DFT results

When Y(BH4)3 [Fm-3c] is calculated with DFT (r2SCAN), the electron density of states mass is 3.7 m_e, the effective density of conduction states at 300 K is 1.8e+20 per cm³, the distance to the next conduction band is 0.00 eV, the hole mass is 1.4 m_e, the hole density of states mass is 3.0 m_e and the effective density of valence states at 300 K is 1.3e+20 per cm³.

When Ba2TlSbO6 [P4/mmm] (P4/mmm order with 33% unlike pairs) is calculated with DFT (r2SCAN), the volume is 15 Å³/atom.

We ran r²SCAN+rVV10 on CdH10C8O12 [P-1] and found that its gap slope with pressure is -71.6 meV/GPa, its computed gap slope with log volume is 1.59 eV, its computed least direct gap slope with log volume is 1.43 eV and its hydrostatic bulk modulus is 22.3 GPa.

We ran GFN1-xTB (tight binding) on ordered Ga0.25Al0.75P0.75Sb0.25 [Cm] (-3% uniaxial deformation along [010], cell otherwise fixed) (remark: without LO-TO splitting) and found that its highest zone-center phonon frequency is 423 cm-1.

When Cu3Ag [P63/mmc] is calculated with DFT (r2SCAN), the nearest neighbours (Cu–Cu) is 2.54 Å and the nearest neighbours (Cu–Ag) is 2.65 Å.

When NiAs-type ScTe (biaxially strained by -2% in the (11-20) plane) is calculated with DFT (LDA) (remark: doubtful), the mean Fermi velocity is 3.156 10⁵ m/s.

When Al7BN8 [Cm] is calculated with DFT (r2SCAN), the bulk modulus is 221 GPa.

When Rh4SiAs3 [Pm] is calculated with DFT (r2SCAN), the plasma frequency is 3.00 eV, the rms Fermi velocity is 3.72 ×10⁵ m/s, the resistivity times mean free path is 23.4 ×10⁻¹⁶ Ω m², the lowest plasma frequency is 2.17 eV, the highest plasma frequency is 3.58 eV and the resistivity times mean free path along best axis is 18.0 ×10⁻¹⁶ Ω m².

When MgPd8In2 [C2/m] is calculated with DFT (r2SCAN), the interband ε2 (0.5 eV) is 83, the interband ε2 (0.75 eV) is 41, the interband ε2 (1 eV) is 34, the interband ε2 (1.25 eV) is 27, the interband ε2 (1.5 eV) is 23 and the interband ε2 (2 eV) is 17.

When Pd3Pt2Ag [P4/mmm] is calculated with DFT (r2SCAN), the mean spins with what they induce (Pt) is 0.46 μB.

When C7H8Se [P21] (1 GPa) is calculated with rVV10 (remark: without LO-TO splitting), the highest zone-center phonon frequency is 3135 cm-1.

We ran r²SCAN+rVV10 with HSE06 band edges on a GaS(0001)/TiO2(100) [P42/mnm] heterostructure and found that its valence offset (film less substrate) is 2.29 eV and its conduction offset (film less substrate) is 1.19 eV.

When 2H-WTe2 [P63/mmc] is calculated with r²SCAN+rVV10, the shear modulus is 32 GPa and the Young's modulus is 77 GPa. Experiment gives WTe2 (Pmn21) a Young's modulus of 149.1 GPa (monolayer).

We ran MACE-MPA-0 (machine-learned potential) on BeHgMg2Te4 [R3m] and found that its lowest optical phonon at the zone centre (negative if imaginary) is 22.81 cm⁻¹.

When Ti3MoSi4C8 [R3m] (1.5 GPa) is calculated with DFT (r2SCAN), the computed band gap is 0.0 eV.

We ran r²SCAN shifted to the HSE06 gap + spin-orbit coupling on K3PbMg2Cl9 [P-3m1] and found that its refractive index at long wavelengths is 1.73, its electronic permittivity is 2.98, its refractive index at 589 nm is 1.76, its birefringence at long wavelengths is 0.039, its birefringence at 589 nm is 0.044 and its Abbe number is 28.

We ran r²SCAN + spin-orbit coupling on LaAs2P [Pm] (remark: The undoped crystal's own electrons and holes change the coefficient by 10 μV/K or more up to 10¹⁹ per cm³ at 300 K, up to 10²⁰ at 600 K and up to 10²¹ at 900 K, and the second set's often at heavier doping and lower temperature too. Those values, of which some even have their sign reversed, hang on the overlap, and on giving electrons and holes the same relaxation time. r2SCAN can close a real gap. HSE06 gives these bands no gap) and found that its undoped Seebeck coefficient with scattering by density of states (300 K) is -30 μV/K, its undoped Seebeck coefficient with scattering by density of states (600 K) is -57 μV/K and its undoped Seebeck coefficient with scattering by density of states (900 K) is -62 μV/K.

When Ti2Pt3Zn [C2/m] is calculated with DFT (r2SCAN), the mean Bader charge (Ti) is 1.50 e, the mean Bader charge (Pt) is -1.13 e and the mean Bader charge (Zn) is 0.40 e.

We ran r²SCAN+rVV10 on AlSnSe2 [I4/mcm] and found that its permittivity at 633 nm (ε1) is 5.9 and its permittivity at 633 nm (ε2) is 2.1.

When CoBe4Ga [F-43m] is calculated with DFT (r2SCAN), the shear modulus is 152 GPa and the Young's modulus is 347 GPa.

When VRuRhGa [P4mm] is calculated with DFT (r2SCAN), the states at the Fermi level per eV per atom of its element (V 3d) is 1.37, the states at the Fermi level per eV per atom of its element (Ru 4d) is 0.46, the states at the Fermi level per eV per atom of its element (Rh 4d) is 0.51, the states at the Fermi level per eV per atom of its element (Ga 4s) is 0.017 and the states at the Fermi level per eV per atom of its element (Ga 4p) is 0.080.

We ran DFT (r2SCAN) on Ti5P3 [P63/mcm] and found that its resistivity times mean free path along worst axis is 24.0 ×10⁻¹⁶ Ω m² and its spin polarisation of current is -19 %.

When ZnZr8N4 [I4/m] is calculated with DFT (r2SCAN), the mean Bader charge (Zn) is -1.14 e, the mean Bader charge (Zr) is 1.12 e and the mean Bader charge (N) is -1.95 e.

When HfZrCoCu [Amm2] is calculated with r²SCAN + spin-orbit coupling, the orbital moments (spins along c, Co) is 0.058 μB.

When rutile RuO2 (sheared by +4.5% between the [100] and [001] axes) is calculated with DFT-PBEsol, the reflectance at 589 nm is 39.36 %, the refractive index at 589 nm is 0.729, the extinction coefficient at 589 nm is 1.349, the refractive index at 193 nm is 2.247 and the extinction coefficient at 193 nm is 1.273.

When K3Dy2YO6 [C2/m] is calculated with DFT (r2SCAN), the hole mass (along a) is 1.7 m_e, the hole mass (along b) is 1.8 m_e and the hole mass (normal to the ab plane) is 7.5 m_e.

We ran hybrid DFT (HSE06) on post-perovskite CaPtO3 and found that its computed band gap is 3.1 eV.

When CsF2 [I4/mmm] is calculated with PET-MAD-S 1.6 (machine-learned potential), the bulk modulus is 20 GPa.

When In2S [P-3m1] is calculated with DFT-PBEsol, the lowest optical phonon at the zone centre (negative if imaginary) is 80.78 cm⁻¹.

When Co2Pd2Fe [I4mm] is calculated with DFT (r2SCAN) (remark: doubtful: it relaxed to a cell whose proportions differ from the given one's by over 8%), the net magnetic moment is 1.5 μB/atom.

We ran r²SCAN+rVV10 on Cs2CeBr4Cl2 [C2/m] and found that its energy above hull is 5 meV/atom, its cohesive energy is 3.74 eV/atom and its density is 4.20 g/cm³.

We ran DFT (r2SCAN) on Sc3CoSb2 [Pnma] and found that its largest spin moment within a sphere is 0.72 μB, its mean spin splitting in the top 1 eV of filled states is 0.017 eV, its mean spin splitting in the bottom 1 eV of empty states is 0.021 eV, its largest spin polarisation of a current is 7 % and its best other order less best altermagnet is 1.5 meV per magnetic atom.